DFT results

Hf₀.₇₁Al₀.₁₉Zr₀.₁O₁.₂₄₈N₀.₄₃₈ glass / r²SCAN+rVV10 (remark: a learned potential made the glass) / lattice vibrational entropy at room temperature 2.31 k_B per atom / zero-point energy per atom 71.6 meV per atom